DFT results

Q: What does r²SCAN+rVV10 give for CPO2NF2 (I-4)?
A: The number of electrons in occupied 2p states per C atom is 1.7, the normalized first moment of the occupied C 2p projected density of states about the VBM is -4.78 eV, the number of electrons in occupied 3p states per P atom is 1.2, the normalized first moment of the occupied P 3p projected density of states about the VBM is -5.89 eV, the number of electrons in occupied 2p states per O atom is 4.7 and the normalized first moment of the occupied O 2p projected density of states about the VBM is -2.53 eV.

Task: estimate the r2SCAN result for Ba2Ag15Sn2 (R-3m).
Answer: number of electrons in occupied 5p states per Ba atom 6.0, occupied Ba 5p band center relative to the Fermi level -13.90 eV, number of electrons in occupied 4d states per Ag atom 9.9, occupied Ag 4d band center relative to the Fermi level -4.78 eV, number of electrons in occupied 5s states per Sn atom 1.7 and occupied Sn 5s band center relative to the Fermi level -7.14 eV

Task: estimate the r2SCAN result for SrPt3ZnB (P6/mmm).
Answer: number of electrons in occupied 5d states per Pt atom 9.1, occupied Pt 5d band center relative to the Fermi level -3.87 eV, number of electrons in occupied 3d states per Zn atom 10, occupied Zn 3d band center relative to the Fermi level -7.39 eV, number of electrons in occupied 2p states per B atom 2.6 and occupied B 2p band center relative to the Fermi level -5.21 eV

Task: estimate the r²SCAN+U result for Li2InVF6 (P1).
Answer: number of electrons in occupied 2p states per F atom 5.7 and normalized first moment of the occupied F 2p projected density of states about the VBM -4.82 eV

Task: estimate the r²SCAN+U result for PbCo3(P2O7)2 (P21/c).
Answer: number of electrons in occupied 3p states per P atom 1.1, normalized first moment of the occupied P 3p projected density of states about the VBM -6.11 eV, number of electrons in occupied 2p states per O atom 5.1 and normalized first moment of the occupied O 2p projected density of states about the VBM -3.76 eV

Q: What does r2SCAN give for HfRhZnAl (F-43m)?
A: The number of electrons in occupied 3p states per Al atom is 2.7 and the occupied Al 3p band center relative to the Fermi level is -3.38 eV.

Q: What does r2SCAN give for Cr3Se2S2 (C2/m)?
A: The number of electrons in occupied 3d states per Cr atom is 4.7, the occupied Cr 3d band center relative to the Fermi level is -2.88 eV, the number of electrons in occupied 4p states per Se atom is 4.6, the occupied Se 4p band center relative to the Fermi level is -3.77 eV, the number of electrons in occupied 3p states per S atom is 4.8 and the occupied S 3p band center relative to the Fermi level is -4.47 eV.

Q: What does r2SCAN give for Ba2Sr3In5Sn (P-6m2)?
A: The number of electrons in occupied 5s states per Sn atom is 1.7, the occupied Sn 5s band center relative to the Fermi level is -6.53 eV, the number of electrons in occupied 5p states per Sn atom is 4.1 and the occupied Sn 5p band center relative to the Fermi level is -1.09 eV.

Task: estimate the r2SCAN result for K2BeF4 (Pnma).
Answer: number of electrons in occupied 3p states per K atom 6.0, normalized first moment of the occupied K 3p projected density of states about the VBM -9.30 eV, number of electrons in occupied 2p states per F atom 5.7 and normalized first moment of the occupied F 2p projected density of states about the VBM -1.12 eV

Task: estimate the r2SCAN result for Ti2PdSn (P4/mmm).
Answer: number of electrons in occupied 3d states per Ti atom 2.9, occupied Ti 3d band center relative to the Fermi level -1.69 eV, number of electrons in occupied 4d states per Pd atom 9.2, occupied Pd 4d band center relative to the Fermi level -3.54 eV, number of electrons in occupied 5s states per Sn atom 1.4 and occupied Sn 5s band center relative to the Fermi level -8.28 eV

Task: estimate the r²SCAN+rVV10 result for C6H6N2O (P21/c).
Answer: number of electrons in occupied 2p states per C atom 2.7, normalized first moment of the occupied C 2p projected density of states about the VBM -4.86 eV, number of electrons in occupied 1s states per H atom 0.6, normalized first moment of the occupied H 1s projected density of states about the VBM -6.15 eV, number of electrons in occupied 2p states per O atom 4.7 and normalized first moment of the occupied O 2p projected density of states about the VBM -2.95 eV

Q: What does r2SCAN give for Ba2Pd6InGe (C2/m)?
A: The number of electrons in occupied 5p states per Ba atom is 6.0, the occupied Ba 5p band center relative to the Fermi level is -13.63 eV, the number of electrons in occupied 4d states per Pd atom is 9.5, the occupied Pd 4d band center relative to the Fermi level is -2.81 eV, the number of electrons in occupied 5s states per In atom is 1.3 and the occupied In 5s band center relative to the Fermi level is -6.07 eV.